{"compound": "CrPd8Au2", "space_group": "C2/m, no. 12", "method": "r²SCAN", "plasma frequency [eV]": 4.03, "rms Fermi velocity [×10⁵ m/s]": 2.92, "resistivity times mean free path [×10⁻¹⁶ Ω m²]": 12.0, "lowest plasma frequency [eV]": 3.90, "highest plasma frequency [eV]": 4.12, "resistivity times mean free path along best axis [×10⁻¹⁶ Ω m²]": 10.7}
{"compound": "La2PdP2", "space_group": "P6_3/mmc, no. 194", "method": "r²SCAN", "plasma frequency [eV]": 1.43, "rms Fermi velocity [×10⁵ m/s]": 2.94, "resistivity times mean free path [×10⁻¹⁶ Ω m²]": 78.0, "lowest plasma frequency [eV]": 0.82, "highest plasma frequency [eV]": 1.65, "resistivity times mean free path along best axis [×10⁻¹⁶ Ω m²]": 61.4}